{"compound": "SrBi2Ta2O9(110)/Li2O(111) stack", "method": "r²SCAN+rVV10", "W_sep [J m⁻²]": 0.77, "shortest film–substrate distance [angstrom]": 1.76, "interface dipole Δ [eV]": 1.27}
{"compound": "CaMg2N2(10-11)/SrCN2(11-20) stack", "method": "r²SCAN+rVV10", "W_sep [J m⁻²]": 0.87, "shortest film–substrate distance [angstrom]": 2.17, "interface dipole Δ [eV]": 0.51}
{"compound": "Fm-3m MgO(100) on R3c Ag3AsS3(11-20)", "method": "r²SCAN+rVV10", "W_sep [J m⁻²]": 0.564, "shortest film–substrate distance [angstrom]": 2.30, "interface dipole Δ [eV]": -1.19}
{"compound": "Cmcm Hf3AlN(001) on R-3m RbSmSe2(0001)", "method": "r²SCAN+rVV10", "remark": "this method failed a lab check: work of separation", "W_sep [J m⁻²]": 0.236}
{"compound": "KTaO3(110)/BaSrTi2O6(100) [perovskite (110)] stack, fit 2", "method": "r²SCAN+rVV10", "W_sep [J m⁻²]": 3.00, "shortest film–substrate distance [angstrom]": 1.99, "interface dipole Δ [eV]": 0.276}
{"compound": "AlB2-type YSi2(10-11)/Mg(0001) stack", "method": "r²SCAN+rVV10", "W_sep [J m⁻²]": 1.39, "shortest film–substrate distance [angstrom]": 2.68, "contact potential across the interface [eV]": 0.27}
{"compound": "Ga2AsP(112) [zincblende (110)]/cubic GaN(110) stack", "method": "r²SCAN+rVV10", "W_sep [J m⁻²]": 1.61, "shortest film–substrate distance [angstrom]": 1.93, "interface dipole Δ [eV]": 0.19}
{"compound": "Fd-3m Ge(110) on P-4m2 InGaAs2(112) [zincblende (110)], fit 3", "method": "r²SCAN+rVV10", "W_sep [J m⁻²]": 1.87, "shortest cross-interface distance d_min [angstrom]": 2.46, "interface dipole Δ [eV]": 0.17}
{"compound": "SmRh(100)/monoclinic HfO2(10-1) stack", "method": "r²SCAN+rVV10", "remark": "this method failed a lab check: work of separation", "W_sep [J m⁻²]": 1.79}
{"compound": "I-43d Cu15Si4(110) on Fm-3m Li3Sb(110)", "method": "r²SCAN+rVV10", "remark": "this method failed a lab check: work of separation", "W_sep [J m⁻²]": 1.88}
{"compound": "Ge(110)/CuGaSe2(110) stack", "method": "r²SCAN+rVV10", "W_sep [J m⁻²]": 1.61, "shortest cross-interface distance d_min [angstrom]": 2.30, "interface dipole Δ [eV]": 0.04}
{"compound": "Pnma SrY2O4(001) on Fm-3m BaTe(100)", "method": "r²SCAN+rVV10", "W_sep [J m⁻²]": 0.70, "shortest film–substrate distance [angstrom]": 2.70, "interface dipole Δ [eV]": -0.52}
{"compound": "KPrS2(0001)/ThSiO4(100) stack", "method": "r²SCAN+rVV10", "W_sep [J m⁻²]": 0.256, "shortest film–substrate distance [angstrom]": 2.69, "interface dipole Δ [eV]": -0.738}
{"compound": "Fm-3m Rh2P(111) on P63/mmc Ti2GaN(0001)", "method": "r²SCAN+rVV10", "W_sep [J m⁻²]": 4.34, "shortest film–substrate distance [angstrom]": 2.23, "contact potential across the interface [eV]": -0.133}
{"compound": "GaAs(110)/CdSnP2(110) stack", "method": "r²SCAN+rVV10", "W_sep [J m⁻²]": 1.66, "shortest cross-interface distance d_min [angstrom]": 2.34, "interface dipole Δ [eV]": -0.01}
{"compound": "PdSi(111)/NiSi2(111) stack", "method": "r²SCAN+rVV10", "W_sep [J m⁻²]": 2.24, "shortest film–substrate distance [angstrom]": 2.28, "contact potential across the interface [eV]": -0.12}
{"compound": "SrCO3(100)/HfSe2(0001) stack", "method": "r²SCAN+rVV10", "W_sep [J m⁻²]": 0.250, "shortest film–substrate distance [angstrom]": 2.97, "interface dipole Δ [eV]": 0.124}
{"compound": "HfRu(110)/MgMoN2(0001) stack", "method": "r²SCAN+rVV10", "remark": "this method failed a lab check: work of separation", "W_sep [J m⁻²]": 1.90}
{"compound": "FePt(101)/CaGe2O5(010) stack", "method": "r²SCAN+rVV10", "remark": "this method failed a lab check: work of separation", "W_sep [J m⁻²]": 1.61}
{"compound": "NiO(100)/TiO2(100) [P42/mnm] stack", "method": "r²SCAN+rVV10", "W_sep [J m⁻²]": 1.13, "shortest film–substrate distance [angstrom]": 1.95, "interface dipole Δ [eV]": -1.52}
{"compound": "In(101)/LaSn3(111) stack", "method": "r²SCAN+rVV10", "W_sep [J m⁻²]": 1.10, "shortest film–substrate distance [angstrom]": 3.24, "contact potential across the interface [eV]": 0.230}
{"compound": "NdMg2(111)/tetragonal ZrO2(101) stack", "method": "r²SCAN+rVV10", "remark": "this method failed a lab check: work of separation", "W_sep [J m⁻²]": 1.38}
{"compound": "VB(001)/ScRh3(100) stack", "method": "r²SCAN+rVV10", "W_sep [J m⁻²]": 5.52, "shortest film–substrate distance [angstrom]": 2.05, "contact potential across the interface [eV]": -0.90}
{"compound": "Ti3O(0001)/Ti3B4(001) stack", "method": "r²SCAN+rVV10", "W_sep [J m⁻²]": 3.43, "shortest film–substrate distance [angstrom]": 2.57, "contact potential across the interface [eV]": 0.92}
{"compound": "Pm-3m CoAl(110) on Pnma Ca3SiO(100)", "method": "r²SCAN+rVV10", "remark": "this method failed a lab check: work of separation", "W_sep [J m⁻²]": 1.45}
{"compound": "TiN(100)/TbNiSb(100) stack", "method": "r²SCAN+rVV10", "remark": "this method failed a lab check: work of separation", "W_sep [J m⁻²]": 1.51}
{"compound": "LaYO3(001)/InAs(110) stack", "method": "r²SCAN+rVV10", "W_sep [J m⁻²]": 1.30, "shortest film–substrate distance [angstrom]": 2.16, "interface dipole Δ [eV]": -1.51}
{"compound": "KBr(100)/Cu2MgSiSe4(010) stack", "method": "r²SCAN+rVV10", "W_sep [J m⁻²]": 0.221, "shortest film–substrate distance [angstrom]": 2.55, "interface dipole Δ [eV]": -0.823}
{"compound": "Au(111)/HfO2(011) [Pbca] stack", "method": "r²SCAN+rVV10", "remark": "this method failed a lab check: work of separation", "W_sep [J m⁻²]": 0.93}
{"compound": "hexagonal C(0001)/Ir4Si5(10-1) stack", "method": "r²SCAN+rVV10", "W_sep [J m⁻²]": 0.416, "shortest film–substrate distance [angstrom]": 3.00, "contact potential across the interface [eV]": -0.502}
{"compound": "Cu(110)/ZnSe2(110) stack", "method": "r²SCAN+rVV10", "remark": "this method failed a lab check: work of separation", "W_sep [J m⁻²]": 1.95}
{"compound": "IrSi(101)/Ag(111) stack, fit 2", "method": "r²SCAN+rVV10", "W_sep [J m⁻²]": 2.35, "shortest film–substrate distance [angstrom]": 2.44, "contact potential across the interface [eV]": 0.605}